First-principles data

Li on Mg's site in Mg2NbN3 in C2/c (in the growth that favours it most) was studied in r²SCAN with HSE06 band edges, where its ΔHf (EF = E_VBM + Eg/2) equals 0.95 eV.
Fr4CaMg3F12 in R-3m was studied in r²SCAN shifted to the HSE06 gap+SOC, where its refractive index extrapolated to infinite wavelength equals 1.54, its high-frequency dielectric constant equals 2.38, its RI at 589 nm equals 1.55, its long-wavelength Δn equals 0.002, its birefringence at 589 nm equals 0.002 and its Abbe number equals 84.